| Formula | Symmetry | Case | Theory | Remark | Result | experiment |
|---|---|---|---|---|---|---|
| Rb2KNb3O9 | P3m1 | at 3 GPa | revPBE0 | - | lowest photon energy hν with α ≥ 10 μm⁻¹ 5.538 eV; reflectance at 589 nm 12.83 %; refractive index n (λ = 589 nm) 2.116; imaginary refractive index (589 nm) 0.000; refractive index n (λ = 193 nm) 2.803; imaginary refractive index (193 nm) 1.138 | - |
| monoclinic Pb$_{3}$Te$_{2}$Br$_{2}$ | C2/m, No. 12 | -1.5% biaxial strain in the (001) plane | HSE | - | lowest photon energy hν with α ≥ 10 μm⁻¹ 2.219 eV; reflectance at 589 nm 37.41 %; refractive index n (λ = 589 nm) 4.135; imaginary refractive index (589 nm) 0.239; refractive index n (λ = 193 nm) 0.882; imaginary refractive index (193 nm) 1.362 | - |
| tetragonal ordered Sr$_{0.5}$Ca$_{0.5}$Se$_{2}$ | P4/nbm, No. 125 | - | revTPSS | - | lowest photon energy hν with α ≥ 10 μm⁻¹ 2.189 eV; reflectance at 589 nm 30.94 %; refractive index n (λ = 589 nm) 3.480; imaginary refractive index (589 nm) 0.296; refractive index n (λ = 193 nm) 2.331; imaginary refractive index (193 nm) 1.934 | - |
| monoclinic Al$_{2}$SeSBrCl | Pm, No. 6 | 1 + 1 superlattice | GW (G0W0 from HSE06) | - | lowest photon energy hν with α ≥ 10 μm⁻¹ 6.477 eV; reflectance at 589 nm 10.27 %; refractive index n (λ = 589 nm) 1.943; imaginary refractive index (589 nm) 0.000; refractive index n (λ = 193 nm) 2.618; imaginary refractive index (193 nm) 0.131 | - |
| Cs4Pb2Cl4IBr3 | Amm2 | - | DD-RSH-CAM | doubtful: the k-mesh, or the interpolation on it, may be too coarse | lowest photon energy hν with α ≥ 10 μm⁻¹ 4.486 eV | - |
| trigonal SnPt$_{2}$S$_{4}$Se$_{2}$ | P3m1, No. 156 | - | rev-vdW-DF2 | - | lowest photon energy hν with α ≥ 10 μm⁻¹ 1.132 eV; reflectance at 589 nm 45.74 %; refractive index n (λ = 589 nm) 3.882; imaginary refractive index (589 nm) 2.188; refractive index n (λ = 193 nm) 1.761; imaginary refractive index (193 nm) 2.243 | - |
| orthorhombic gallium selenide | Pnnm, No. 58 | - | TASK | - | lowest photon energy hν with α ≥ 10 μm⁻¹ 2.539 eV; reflectance at 589 nm 30.02 %; refractive index n (λ = 589 nm) 3.424; imaginary refractive index (589 nm) 0.000; refractive index n (λ = 193 nm) 1.922; imaginary refractive index (193 nm) 2.319 | GaSe (phase not stated): refractive index 3 (at 514 nm, coarsely rounded value) |
| cubic rubidium cadmium fluoride | - | - | r2SCAN+rVV10 | - | lowest photon energy hν with α ≥ 10 μm⁻¹ 6.068 eV; reflectance at 589 nm 4.238 %; refractive index n (λ = 589 nm) 1.518; imaginary refractive index (589 nm) 0.000; refractive index n (λ = 193 nm) 1.774; imaginary refractive index (193 nm) 0.232 | - |
| monoclinic ordered CuAl$_{0.5}$Ga$_{0.5}$Br$_{4}$ | C2, No. 5 | - | GGA-PBEsol | - | lowest photon energy hν with α ≥ 10 μm⁻¹ 4.138 eV; reflectance at 589 nm 15.71 %; refractive index n (λ = 589 nm) 2.305; imaginary refractive index (589 nm) 0.123; refractive index n (λ = 193 nm) 2.581; imaginary refractive index (193 nm) 0.807 | - |
| Cu2ZnGa2Se5 | Cm | - | r²SCAN | - | lowest photon energy hν with α ≥ 10 μm⁻¹ 1.940 eV; reflectance at 589 nm 29.12 %; refractive index n (λ = 589 nm) 3.215; imaginary refractive index (589 nm) 0.615; refractive index n (λ = 193 nm) 2.179; imaginary refractive index (193 nm) 2.060 | - |
| orthorhombic SrPbGeSe$_{4}$ | Ama2, No. 40 | +1.2% shear strain between [100] and [010] | HSE | - | lowest photon energy hν with α ≥ 10 μm⁻¹ 2.851 eV; reflectance at 589 nm 24.82 %; refractive index n (λ = 589 nm) 2.985; imaginary refractive index (589 nm) 0.000; refractive index n (λ = 193 nm) 2.046; imaginary refractive index (193 nm) 1.958 | - |
| trigonal PbTiAs$_{2}$O$_{8}$ | P-3, No. 147 | on the lattice of BaTiAs2O8 | r²SCAN | - | lowest photon energy hν with α ≥ 10 μm⁻¹ 3.567 eV; reflectance at 589 nm 13.92 %; refractive index n (λ = 589 nm) 2.191; imaginary refractive index (589 nm) 0.000; refractive index n (λ = 193 nm) 2.004; imaginary refractive index (193 nm) 1.354 | - |
| rhombohedral ordered In$_{0.6}$Al$_{0.4}$P | R3m, No. 160 | - | M08-SO | - | lowest photon energy hν with α ≥ 10 μm⁻¹ 4.708 eV; reflectance at 589 nm 20.10 %; refractive index n (λ = 589 nm) 2.625; imaginary refractive index (589 nm) 0.000; refractive index n (λ = 193 nm) 4.292; imaginary refractive index (193 nm) 1.864 | - |
| TiO2-II | Pbcn | - | GGA-PBEsol | - | lowest photon energy hν with α ≥ 10 μm⁻¹ 2.919 eV; refractive index n (λ = 589 nm) 3.091; imaginary refractive index (589 nm) 0.000; refractive index n (λ = 193 nm) 2.032 | TiO2 (anatase, I41/amd): refractive index 2.55 (powder) |
| La4Cu4S7O | R3m | - | GW (G0W0 from r2SCAN) | - | lowest photon energy hν with α ≥ 10 μm⁻¹ 2.698 eV; reflectance at 589 nm 21.25 %; refractive index n (λ = 589 nm) 2.711; imaginary refractive index (589 nm) 0.000; refractive index n (λ = 193 nm) 2.082; imaginary refractive index (193 nm) 1.327 | - |
| hexagonal rubidium potassium sodium phosphide RbKNaP | P6$_{3}$mc, No. 186 | - | HSE | - | lowest photon energy hν with α ≥ 10 μm⁻¹ 2.106 eV; reflectance at 589 nm 27.25 %; refractive index n (λ = 589 nm) 3.107; imaginary refractive index (589 nm) 0.464; refractive index n (λ = 193 nm) 0.728; imaginary refractive index (193 nm) 1.048 | - |